Calculated properties

intermetallic KAg9Zn2 (I41/amd)
functional: r2SCAN meta-GGA
formation energy: 0.00 eV per atom

Cd3(CO3)(SeO3)(OH)2 (Pnma)
functional: r²SCAN+rVV10
formation energy: -1.30 eV per atom

BaNi3Ge2 (barium nickel germanide) (C2/m)
functional: r2SCAN meta-GGA
formation energy: -0.38 eV per atom

MgIn2SnAs4H (Cm), no spin
functional: r2SCAN meta-GGA
formation energy: -0.29 eV per atom

MgSc3Hf2N6 (magnesium scandium hafnium nitride) (C2/m)
functional: r2SCAN meta-GGA
formation energy: -2.00 eV per atom

CaCrPa2O8 (calcium chromium protactinium oxide) (Cmmm)
functional: r2SCAN meta-GGA
formation energy: -3.25 eV per atom

Zn3AsCl3 (Pm)
functional: WC
formation energy: -0.77 eV per atom

SrP4 (strontium phosphide) (P21/c)
functional: DFT (PBEsol)
formation energy: -0.46 eV per atom

Pr2NdSi4 (praseodymium neodymium silicide) (Immm)
functional: rev-vdW-DF2
formation energy: -0.73 eV per atom

Ag4CuNCl2 (Immm)
functional: PET-OMat-S (machine-learned potential)
formation energy: 0.00 eV per atom

Hf5Ge2.25Sn0.75 (P63/mcm), chemically disordered alloy
functional: r2SCAN meta-GGA
formation energy: -0.64 eV per atom

Mn5Ge3 (manganese germanide) (P63/mcm)
functional: r²SCAN+rVV10
formation energy: -0.22 eV per atom

InIrO (indium iridium oxide) (R-3)
functional: r2SCAN meta-GGA
formation energy: -0.97 eV per atom

Na3Sr3P2Sb (P-62m)
functional: PET-OMAD-S (machine-learned potential)
formation energy: -0.81 eV per atom

Cu2ZnSiSe4 (I-4)
functional: r²SCAN+rVV10
formation energy: -0.48 eV per atom

Ca4Ga5Sb10 (calcium gallium antimonide) (Pmc21), NSP calculation
functional: r2SCAN meta-GGA
formation energy: -0.51 eV per atom